Crystal, Space group, Theory, Result
Fe7O8, #2, r2SCAN+U, unit cell volume 158.4 Å³; number of formula units Z 1
AlY3O6, #36, r2SCANh, unit cell volume 518.8 Å³; number of formula units Z 4
Ag2HgGeS2Te2, C2, LC-ωPBE, cell volume 418.4 Å³; number of formula units Z 2
full-Heusler TiRh2Mn, -, DFT-PBEsol, unit cell volume (Z = 4) 222.8 Å³
Cu2RhTi, #139, DFT-r2SCAN, conventional cell volume (Z = 2) 103.8 Å³
InNaBr4, #82, DFT (LDA), unit cell volume 398.5 Å³; number of atoms in the cell 12; volume per atom 33.20 Å³
FePO4·2H2O, P21/c, r2SCAN+U, volume of the unit cell 455.0 Å³; number of atoms in the cell 48
Hg2CdSeTe2, #156, DFT-PBE, volume of the unit cell 206.6 Å³; number of formula units Z 1
Ga2AgLa2, #127, PET-OMAD-S (machine-learned potential), cell volume V 236.1 Å³; number of atoms in the cell 10
BeAg2SiS4, #82, HSE06+D3, unit cell volume (Z = 2) 293.9 Å³; volume per atom 18.37 Å³
MoNb2Ta, #216, DFT-r2SCAN, unit-cell volume 276.5 Å³; number of formula units Z 4
Au3Ba6SbAs2, #71, optB88-vdW, cell volume V 810.8 Å³; number of formula units Z 2
VCs2Se3, #12, r2SCAN+rVV10, unit cell volume (24 atoms) 876.0 Å³
InSc5N6, #12, DFT-PBE, cell volume 281.5 Å³; number of atoms in the cell 24
InBiSe3, #12, PBE+D3(BJ), unit cell volume 532.0 Å³; number of atoms in the cell 20
Mo7Rb3S14Cl3, #1, r2SCAN+rVV10, unit cell volume 1187 Å³; number of atoms in the cell 54
SmNaO2, #141, LDA+U, cell volume V (16 atoms) 223.0 Å³
InRh2Mg8, #12, DFT-r2SCAN, cell volume V (Z = 2) 454.5 Å³
PdTi2Si2, #71, DFT-PBEsol, volume of the conventional unit cell 146.9 Å³; number of atoms in the cell 10
SnGeTe2, #8, DFT-r2SCAN, unit-cell volume 243.4 Å³; number of formula units Z 2
GaIn8Si, #1, DFT-HSE06, unit cell volume (10 atoms) 250.4 Å³; volume per atom 25.04 Å³
Ir2LaGe4, #62, DFT-r2SCAN, conventional cell volume 505.1 Å³; number of atoms in the cell 28
LuAsTe, #129, r2SCAN+rVV10, unit cell volume (6 atoms) 142.6 Å³
TiZrSrBaO6, #6, MACE-MPA-0 (machine-learned potential), cell volume V 139.4 Å³; number of atoms in the cell 10